First-principles data

We ran HSE06 on Ba(H2S)(SH)2 (Pmc2_1) and found that its theoretical E_gap is 4.9 eV.
We ran r2SCAN on Y4SnC2S (P-6m2) and found that its occupation n_4d per Y atom is 1.8, its occupation n_5s per Sn atom is 1.5, its occupied Sn 5s band center relative to the Fermi level is -6.93 eV, its occupation n_5p per Sn atom is 2.8, its occupied Sn 5p band center relative to the Fermi level is -1.75 eV and its occupation n_2p per C atom is 3.4.
We ran BEEF-vdW on ZrIr2Zn (P4/mmm) (remark: without LO-TO splitting) and found that its highest Γ-point phonon frequency is 211 cm⁻¹.
We ran HSE06 + spin-orbit coupling on Bi2OSe2 (P4/nmm) and found that its intrinsic S at 300 K is -252 μV/K, its intrinsic S at 600 K is -140 μV/K and its intrinsic S at 900 K is -93 μV/K.
When Nb3Ga4 (Immm) is calculated with PET-MAD-S 1.6 (machine-learned potential), the heat of formation is -0.3 eV atom⁻¹.
We ran PBEsol on neutral N at an interstitial site in Ba2GaBi5 (I4mm) (32-atom cell) and found that its maximum displacement of a host atom from its unrelaxed position is 1.135 angstrom.
We ran r²SCAN+rVV10 on BaBiCuTe3 (P2_1/m) and found that its average Bader volume of Ba is 28.6 Å^3, its average Bader volume of Bi is 25.6 Å^3, its average Bader volume of Cu is 15.7 Å^3 and its average Bader volume of Te is 42.4 Å^3.
We ran r2SCAN on the a-HfO2/largely disordered Al3Os interface, with 2 O/nm² at the interface (remark: a learned potential made the glass) and found that its work function of the separated electrode is 4.682 eV and its rigid work of separation is 3.486 J m⁻².
When TiTaMo6 (P4/mmm) is calculated with r2SCAN (remark: metallic, and in good metals electrons carry most of the heat), the Pugh's ductility index (B/G) is 2.60, the longitudinal speed of sound is 5.92 km/s, the shear-wave speed c_s is 2.98 km/s, the Debye velocity is 3.34 km/s, the T_Debye is 396 K and the glass limit of κ_lat is 1.0 W/mK.
We ran r2SCAN on ordered AgGa2.5Al2.5 (C2/m) and found that its reflectance at 450 nm is 84 %, its reflectance at 550 nm is 84 %, its reflectance at 633 nm is 85 % and its reflectance at 650 nm is 85 %.
We ran HSE06 on Rb3AuTe2 (R-3c) and found that its theoretical minimum direct band gap is 2.93 eV, its bandgap calculated with spin–orbit coupling (SOC) is 2.67 eV and its theoretical minimum direct band gap with spin-orbit coupling is 2.69 eV.
We ran LDA on ZrMoAl6 (P4/mmm) and found that its average DOS within approximately ±0.2 eV of the Fermi level is 0.439 states/eV per atom.
We ran r²SCAN+rVV10 with HSE06 band edges on N on Te's site in HgCd7Te8 (F-43m) (site 16e at 0.38 0.38 0.38) and found that its charge-state transition level (-1/0) referenced to the VBM is 0.06 eV and its charge-state transition level (-1/0) under the CBM is 1.22 eV.
In experiments on VSi2 (C40, P6222), the density is 4.63 g/cm³. When VSi2 (Pnma) is calculated with r2SCAN, the crystallographic density D_x is 4.422 g/cm^3, the nearest-neighbor distance averaged over all atoms is 2.442 angstrom, the unit-cell parameter a is 5.993 angstrom, the b-axis lattice constant is 3.232 angstrom, the c-axis length is 8.307 angstrom and the mean V-site bond distance (CN = 9) is 2.555 angstrom.
We ran r²SCAN+rVV10 on K3CuP2S7 (P2_1/c) and found that its average K Bader charge is 0.84 e, its average Cu Bader charge is 0.49 e, its average P Bader charge is 1.55 e and its average S Bader charge is -0.87 e.
We ran r2SCAN on K2Mo9S11 (R-3c) and found that its elastic constant C11 is 57.5 GPa, its elastic constant C12 is 45.2 GPa, its elastic constant C13 is 38.9 GPa, its elastic constant C33 is 132 GPa, its elastic constant C44 is 30.5 GPa and its elastic constant C14 is -7.4 GPa.
We ran r2SCAN on Mg2Rh2Zn3 (C2/m) and found that its unscreened plasma frequency is 4.31 eV, its rms band velocity at the Fermi level is 6.31 ×10⁵ m/s, its interconnect figure of merit ρλ is 17.9 ×10⁻¹⁶ Ω m², its minimum plasma energy ħω_p is 3.71 eV, its Drude plasma energy (maximum over directions) is 4.98 eV and its product of bulk resistivity and mean free path (ρ_0λ) along the optimal axis is 14.0 ×10⁻¹⁶ Ω m².
When HfTi4Se8 (R-3m) is calculated with r2SCAN, the DOS(E_F) (with SOC) is 0.46 per eV per atom.
When NpCo2B6 (Immm) is calculated with r2SCAN, the density of states at the Fermi level is 0.23 per eV per atom.
When H at an interstitial site in Ba2TeSe2 (I4/mmm) (in the growth that favours it most) is calculated with r²SCAN+rVV10 with HSE06 band edges, the E_form at the VBM (q = +1) is 0.78 eV, the E_form at the VBM (q = 0) is 1.89 eV and the E_form at the VBM (q = -1) is 3.34 eV.
When rhombohedral RbHoSe2(0001) on a tetragonal CuInSe2(110) substrate is calculated with r²SCAN+rVV10, the interface separation energy is 0.322 J m⁻², the minimum interfacial distance is 3.35 angstrom and the interfacial dipole shift is -2.98 eV.
We ran r2SCAN on YPtAl11 (C2/m) and found that its average Y Bader charge is 1.57 e, its average Pt Bader charge is -4.21 e and its average Al Bader charge is 0.24 e.
We ran rVV10 on Hf3S5Se (Cm) and found that its lowest zone-centre optic mode frequency (negative when imaginary) is 49.90 cm⁻¹.
When the (110) face of half-Heusler MgCuSb (F-43m) is calculated with r2SCAN, the vacuum work function is 3.9 eV.
We ran SevenNet-l3i5 (machine-learned potential) on Cd3Hg2SSe4 (R3m) and found that its lowest zone-centre optic mode frequency (negative when imaginary) is 20.35 cm⁻¹.
We ran r2SCAN on Ca2Pt3 (Cmce) and found that its Ca 3d PDOS at E_F (states/eV/Ca atom) is 0.13 and its Pt 5d PDOS at E_F (states/eV/Pt atom) is 0.20.
We ran r2SCAN on AgAlSiS4 (I-4) (-0.5% biaxial strain in the (001) plane) and found that its perpendicular strain ε_⊥ along the (001) normal is 0.623 %.
We ran r2SCAN on SbNO (Cc) and found that its lowest zone-centre optic mode frequency (negative when imaginary) is 133.1 cm⁻¹.
When Sr3Ca2Au2 (C2/m) is calculated with r2SCAN, the E_coh is 2.85 eV atom⁻¹, the crystallographic density D_x is 4.83 g/cm^3 and the ΔE_f with SOC is -0.517 eV atom⁻¹.
When a S monovacancy in CuHg2InS4 (Pmn2_1) (site 2a at 0 0.16 0.65) is calculated with r²SCAN with HSE06 band edges (remark: further charges may be stable), the charge-state transition level (0/+2) referenced to the VBM is 0.28 eV and the charge-state transition level (0/+2) under the CBM is 0.44 eV.
When free carriers (electrons) in PbSn3Te4 (Pm-3m) is calculated with r²SCAN + spin-orbit coupling (remark: The undoped crystal's own electrons and holes change the coefficient by 10 μV/K or more up to 10¹⁹ per cm³ at 300 K, up to 10²⁰ at 600 K and up to 10²⁰ at 900 K, and the second set's often at heavier doping and lower temperature too. Those values, of which some even have their sign reversed, hang on the overlap, and on giving electrons and holes the same relaxation time. r2SCAN can close a real gap. HSE06 gives these bands no gap), the largest ratio of power factor to scattering time at 300 K is 17 ×10¹⁰ W/(m K² s), the largest ratio of power factor to scattering time at 600 K is 66 ×10¹⁰ W/(m K² s) and the largest ratio of power factor to scattering time at 900 K is 130 ×10¹⁰ W/(m K² s).
We ran r2SCAN on Ba3SiO5 (I4/mcm) and found that its theoretical minimum direct band gap is 4.03 eV.